Formula  Symmetry  Case  Functional  r2SCAN Ead(OH) [eV]
Ti4WIr3  I4/mmm  (100) surface, slab: large  r2SCAN  -2.40